First-principles data

crystal  symmetry  method  remark  result
rock-salt ScN  -  PBE  -  cell volume V (Z = 4) 91.74 Å³
InAlSb2  P3m1  LDA  -  cell volume V 247.8 Å³; number of formula units Z 2
ordered Ta5Se0.5S1.5  P4mm, no. 99  r²SCAN+rVV10  -  unit-cell volume 243.3 Å³; number of atoms in the cell 14; volume per atom 17.38 Å³
BaSnZrTiO6  F-43m, no. 216  PBEsol+U  -  unit cell volume (Z = 4) 535.7 Å³
Zn2Sn2Bi3As (zinc tin bismuth arsenide)  C2, no. 5  HSE06  -  volume of the unit cell (Z = 2) 515.3 Å³
NF  P-1  rev-vdW-DF2  doubtful  unit-cell volume (Z = 2) 65.29 Å³
intermetallic AlRu  P4/mmm, no. 123  r²SCAN+SOC  -  conventional cell volume (Z = 1) 26.53 Å³
2H-WSe2  -  GFN1-xTB (tight binding)  -  cell volume 113.1 Å³; number of atoms in the cell 6; volume per atom 18.85 Å³
YTiF6 (yttrium titanium fluoride)  Fm-3m, no. 225  LDA  -  unit cell volume (32 atoms) 542.2 Å³
Rb2PdI5 (rubidium palladium iodide)  C2/m, no. 12  r2SCAN  -  conventional cell volume 1397 Å³; number of formula units Z 4
ThNbN3 (thorium niobium nitride)  Cmcm, no. 63  r2SCAN  -  unit cell volume 299.6 Å³; number of atoms in the cell 20
intermetallic CsSnBi  Cmc2_1, no. 36  r2SCAN  -  volume of the unit cell (12 atoms) 528.9 Å³
NbTeS4  P2_1/c, no. 14  vdW-DF3-opt2  -  volume of the conventional unit cell 554.6 Å³; number of formula units Z 4
CsCuHfTe3  Cmcm  PBE  -  cell volume (24 atoms) 795.6 Å³
ZrTi4Nb3N8 (zirconium titanium niobium nitride)  R3m, no. 160  r2SCAN  -  volume of the unit cell (hexagonal axes) 492.8 Å³; number of atoms in the cell 48
KTlTe2 (potassium thallium telluride)  P-6m2, no. 187  r²SCAN+rVV10  -  unit cell volume (Z = 1) 163.0 Å³; volume per atom 40.76 Å³
Rb2TlGaF6 (rubidium thallium gallium fluoride)  Fm-3m, no. 225  r2SCAN  -  cell volume 732.0 Å³; number of formula units Z 4
intermetallic NiCu2Al  F-43m, no. 216  rVV10  -  unit cell volume (Z = 4) 195.4 Å³
W2MoCrN4 (tungsten molybdenum chromium nitride)  P-6m2, no. 187  SevenNet-0 (machine-learned potential)  -  unit-cell volume 80.68 Å³; number of atoms in the cell 8
CaTaNO2  P4/mmm, no. 123  r2SCAN  -  unit cell volume (5 atoms) 64.07 Å³
Nb2InC  Cmcm  r2SCAN  -  cell volume 250.7 Å³; number of atoms in the cell 16
Zr2TiAs2  P4/mbm  r2SCAN  -  unit cell volume (Z = 2) 183.5 Å³; volume per atom 18.35 Å³
C19H16FeOS  P1  r²SCAN+rVV10  -  unit cell volume 713.6 Å³; number of atoms in the cell 76; volume per atom 9.390 Å³
pyrite-type SiP2  Pa-3  rev-vdW-DF2  -  cell volume V 189.0 Å³; number of atoms in the cell 12; volume per atom 15.75 Å³
HgBeSe2 (mercury beryllium selenide)  I-42d, no. 122  r2SCAN  -  unit cell volume (16 atoms) 357.8 Å³
ZnO  P42/mnm  r2SCAN  -  unit-cell volume (Z = 4) 98.75 Å³
Ca2CrO4  I4/mmm  SevenNet-l3i5 (machine-learned potential)  -  unit cell volume 171.4 Å³; number of atoms in the cell 14
Fe4IrPtSi2 (iron iridium platinum silicide)  P-4m2, no. 115  r2SCAN  -  volume of the conventional unit cell 99.68 Å³; number of formula units Z 1
SnHgS2 (tin mercury sulfide)  P3m1, no. 156  PET-OMAD-S (machine-learned potential)  doubtful: it relaxed to a cell whose proportions differ from the given one's by over 8%  cell volume (Z = 1) 104.8 Å³; volume per atom 26.20 Å³
CaPt2SiGe  I4mm  vdW-DF-cx  -  conventional cell volume 181.2 Å³; number of atoms in the cell 10
Li6NiB4O10  P-1, no. 2  PBE+U  -  cell volume V (21 atoms) 200.1 Å³; volume per atom 9.530 Å³
Ba2HfO4 (barium hafnium oxide)  I4/mmm, no. 139  PBEsol  doubtful  unit cell volume 229.2 Å³; number of formula units Z 2